Computed values

Q: What does r2SCAN give for SrMg6Ga4 (P-6m2, #187)?
A: The nearest neighbours (Mg–Ga) is 2.72 Å and the nearest neighbours (Sr–Mg) is 3.58 Å.

Q: What does r2SCAN give for Cu2NbAl (P4/mmm, #123)?
A: The nearest neighbours (Cu–Al) is 2.52 Å and the nearest neighbours (Cu–Nb) is 2.77 Å.

Task: estimate the r2SCAN result for Ti4C2AsSe (P-6m2, #187).
Answer: nearest neighbours (Ti–C) 2.17 Å, nearest neighbours (Ti–As) 2.61 Å and nearest neighbours (Ti–Se) 2.61 Å

Q: What does r2SCAN give for Sr2Au6Ge3 (P-62m, #189)?
A: The nearest neighbours (Au–Ge) is 2.53 Å and the nearest neighbours (Sr–Au) is 3.22 Å.

Q: What does r2SCAN+rVV10 give for PaHTeSe (R3m, #160)?
A: The nearest neighbours (Pa–H) is 2.28 Å, the nearest neighbours (Pa–Se) is 2.85 Å and the nearest neighbours (H–Te) is 3.01 Å.

Q: What does r2SCAN+rVV10 give for Ag2CdSnTe3S (Cm, #8)?
A: The nearest neighbours (Sn–S) is 2.46 Å, the nearest neighbours (Ag–S) is 2.50 Å, the nearest neighbours (Cd–S) is 2.59 Å, the nearest neighbours (Ag–Te) is 2.76 Å and the nearest neighbours (Sn–Te) is 2.76 Å.

Task: estimate the r2SCAN+rVV10 result for C13H12Cl2N4OS (P-1, #2).
Answer: nearest neighbours (H–O) 0.98 Å, nearest neighbours (C–H) 1.08 Å, nearest neighbours (C–N) 1.29 Å, nearest neighbours (N–N) 1.37 Å, nearest neighbours (C–C) 1.38 Å and nearest neighbours (C–Cl) 1.73 Å

Q: What does r2SCAN give for Sn(AsO4)(OH) (P-1, #2)?
A: The nearest neighbours (H–O) is 0.98 Å, the nearest neighbours (As–O) is 1.68 Å and the nearest neighbours (Sn–O) is 2.03 Å.

Q: What does r2SCAN+U give for TiO (Cm, #8)?
A: The nearest neighbours (Ti–O) is 1.98 Å.

Q: What does r2SCAN give for Fe3Co2 (I4/mmm, #139)?
A: The nearest neighbours (Fe–Co) is 2.45 Å.

Task: estimate the r2SCAN+rVV10 result for C24H22CuN4O4 (P-1, #2).
Answer: nearest neighbours (H–C) 1.08 Å, nearest neighbours (C–O) 1.27 Å, nearest neighbours (N–C) 1.31 Å, nearest neighbours (C–C) 1.39 Å and nearest neighbours (Cu–O) 1.92 Å

Task: estimate the r2SCAN result for NiAs-type RhBi (P63/mmc, #194).
Answer: nearest neighbours (Rh–Bi) 2.78 Å

Q: What does r2SCAN give for Sr3Mg4In2 (C2/m, #12)?
A: The nearest neighbours (Mg–In) is 2.97 Å and the nearest neighbours (Sr–Mg) is 3.48 Å.

Task: estimate the r2SCAN+rVV10 result for Ca3MgI2Br6 (C2/m, #12).
Answer: nearest neighbours (Mg–Br) 2.64 Å, nearest neighbours (Ca–Br) 2.89 Å and nearest neighbours (Ca–I) 3.05 Å

Task: estimate the r2SCAN result for Ni7GeAs2 (I4/mmm, #139).
Answer: nearest neighbours (Ni–As) 2.34 Å, nearest neighbours (Ni–Ge) 2.49 Å and nearest neighbours (Ni–Ni) 2.49 Å

Q: What does r2SCAN give for Ba3Sr3In2Ga (P-62m)?
A: The nearest neighbours (Ba–Ga) is 3.39 Å, the nearest neighbours (Ba–In) is 3.62 Å and the nearest neighbours (Sr–In) is 3.76 Å.